Computed values

Q: What does r2SCAN give for MnScGaS4 in Pnma?
A: The cell volume V is 577.1 Å³ and the number of atoms in the cell is 28.

Task: estimate the r2SCAN+U result for O$_7$Sr$_3$TiV in I4mm.
Answer: cell volume V 306.5 Å³ and number of atoms in the cell 24

Q: What does MACE-MPA-0 (machine-learned potential) give for CdSb$_2$Sr$_2$ in Cmc2$_1$?
A: The cell volume V (20 atoms) is 676.8 Å³.

Task: estimate the PBE result for NbO$_6$Pb$_2$Sn in P4/mmm.
Answer: cell volume V 141.2 Å³ and number of formula units Z 1

Task: estimate the rev-vdW-DF2 result for Y2S2Te in Immm.
Answer: cell volume V 297.0 Å³ and number of atoms in the cell 10

Q: What does LDA give for tetragonal calcium titanate in I4/mcm?
A: The cell volume V (20 atoms) is 215.4 Å³ and the volume per atom is 10.77 Å³.

Q: What does HSEsol give for Al$_2$As$_3$B in Cmc2$_1$?
A: The cell volume V (Z = 4) is 457.9 Å³.

Task: estimate the PBE result for F$_6$NiPdRb$_2$ in Fm$\bar{3}$m.
Answer: cell volume V 609.6 Å³ and number of atoms in the cell 40